First-principles data

r2SCAN run on La(OH)Se [P2_1/m] finished: magnetic moment = 0.00 μ_B/atom
PBEsol run on Nb2V2CN3 [Imm2], uniaxial ε_[001] = +3%, ε_⊥ = 0 finished: density of electronic states g(E) within roughly 0.2 eV on either side of the Fermi level = 0.510 states/eV per atom, strain energy = 14.09 meV atom⁻¹, uniaxial normal stress (compression negative) = 15.45 GPa
r2SCAN+U run on Mg5Ni2O8 [Immm] finished: enthalpy of formation = -2.39 eV per atom
PW91 run on Hf2InC MAX phase [P63/mmc] finished: calculated bandgap = 0.00 eV [measured: band gap = 0 eV (211 MAX phase, a metal, no gap)]
PBE run on RbGd2AsS2 [P63/mmc] finished: calculated minimum direct band gap = 0.74 eV
r2SCAN run on DyAu2Si [Pnma] finished: O2 uptake by weight in the first reaction step = 2.3 %
HSE06 run on Be2AlCN [P6_3/mmc] finished: calculated minimum direct band gap = 4.25 eV
r2SCAN+U run on Zn4FeScO7 [P3m1] finished: mass per unit volume = 5.21 g cm⁻³
r2SCAN run on ScSiB3O8 [P2_12_12_1] finished: magnetic moment = 0.00 μ_B/atom
r2SCAN+rVV10 run on Al2CrS4 [P4_2/mcm] finished: mass per unit volume = 2.54 g cm⁻³, energy relative to the most stable decomposition products = 73 meV atom⁻¹, cohesive energy = 4.45 eV per atom [measured: Al2CrS4 (spinel, Fd-3m): density = 3.19 g/cm³ (X-ray density)]
r2SCAN run on Ag5Pb2O6 [P-1] finished: magnetic moment = 0.00 μ_B/atom
PBEsol run on In2AlAs3 [I-4m2], on the lattice of In2AlP3 finished: calculated bandgap = 0.89 eV
LDA run on YLuPt2Sb2 [P-4m2] finished: volume per atom = 22.2 Å³ per atom
PET-OMAD-S (machine-learned potential) run on GaB3P4 [P-43m] finished: enthalpy of formation = -0.24 eV per atom
PBEsol run on TaNb6Bi [Pm-3] finished: logarithmically averaged phonon energy ħω_log = 17.9 meV, defect-free London length λ_L = 108 nm, coherence length ξ of the defect-free superconductor = 2357 nm, electron–phonon coupling constant times mean square phonon energy = 147 meV²
PBEsol run on GaAl2PSb2 [Cm] finished: mean bond length between the Sb site and its 4 nearest neighbours = 2.645 Å